According to DFT (PBEsol), Ni2AuIn (F-43m) has a volume of the unit cell of 231.6 Å³, a number of formula units Z of 4 and a volume per atom of 14.47 Å³. According to DFT-LDA, LuNiSiN (P4/nmm) has a unit cell volume of 99.74 Å³, a number of formula units Z of 2 and a volume per atom of 12.47 Å³. At the PET-OMat-S (machine-learned potential) level, Cr4HfVC4 (C2/m) shows a unit cell volume of 208.1 Å³, a number of formula units Z of 2 and a volume per atom of 10.40 Å³. At the HSE06 hybrid DFT level, BaSr2UO6 (Pc) shows a cell volume (Z = 2) of 334.2 Å³. At the DFT (PBEsol) level, L12 ScPt3 (Pm-3m) shows a volume of the conventional unit cell (4 atoms) of 61.76 Å³. At the r²SCAN+rVV10 level, BaHfAs2 (C2/m) shows a volume of the unit cell of 210.0 Å³ and a number of formula units Z of 2. At the r2SCAN meta-GGA level, MnAu6Zn (C2/m) shows a unit cell volume of 539.2 Å³ and a number of atoms in the cell of 32. According to HSE06 hybrid DFT, Mg3Pt6CoNi2 (C2/m) has a conventional cell volume (Z = 2) of 348.4 Å³. According to DFT (PBEsol), NbTa3Se8 (C2/m) has a volume of the unit cell (24 atoms) of 512.6 Å³ and a volume per atom of 21.36 Å³. According to OFR2, W3Cr (Fm-3m) has a cell volume V (16 atoms) of 235.3 Å³. According to r²SCAN+rVV10, CsDyBi2Se5 (Pnma) has a unit cell volume of 1133 Å³ and a number of formula units Z of 4. At the PET-MAD-S 1.6 (machine-learned potential) level, Ti2HfVGe2 (P-4m2) shows a unit cell volume of 99.95 Å³ and a number of formula units Z of 1. According to r2SCAN meta-GGA, TiV2Si2 (P4/mbm) has a volume of the conventional unit cell of 135.5 Å³ and a number of formula units Z of 2. At the r2SCAN meta-GGA level, Ca2Au4Zn3 (Cmcm) shows a unit cell volume of 674.3 Å³ and a number of formula units Z of 4. According to r²SCAN+rVV10, Li5Ga7Al3Sn5Sb5 (Pmm2) has a cell volume V (25 atoms) of 609.8 Å³ and a volume per atom of 24.39 Å³. According to MACE-MPA-0 (machine-learned potential), AlInGa2O6 (P-3m1) has a unit cell volume of 110.2 Å³ and a number of formula units Z of 1. At the r2SCAN meta-GGA level, InBAsSb (Pmm2) shows a unit-cell volume of 92.28 Å³ and a number of formula units Z of 1. According to HSE06 hybrid DFT, Ba2CoAgC (P4/mmm) has a unit cell volume of 124.9 Å³, a number of formula units Z of 1 and a volume per atom of 24.99 Å³. According to PET-OMAD-S (machine-learned potential), TaMo3 (Immm) has a conventional cell volume of 126.7 Å³, a number of formula units Z of 2 and a volume per atom of 15.83 Å³. At the rev-vdW-DF2 level, Sn4WS2Se8 (P3m1) shows a cell volume (Z = 1) of 367.7 Å³. According to r²SCAN+U, BaMnIrO6 (P-31c) has a unit cell volume of 260.3 Å³ and a number of atoms in the cell of 18. According to r2SCAN meta-GGA, SrZn (Pnma) has a conventional cell volume (8 atoms) of 251.5 Å³. According to DFT (PBEsol), tetragonal Pt2Si has a volume of the unit cell (Z = 2) of 92.23 Å³. According to PET-OMat-S+D3(BJ) (machine-learned potential), Sn2PtS6 (P-3m1) has a cell volume V of 186.0 Å³, a number of formula units Z of 1 and a volume per atom of 20.67 Å³.